First-principles data

| crystal | space group | theory | DOS(E_F) [per eV per atom] |
|---|---|---|---|
| Co4Hf5 | C2/m | r2SCAN meta-GGA | 0.76 |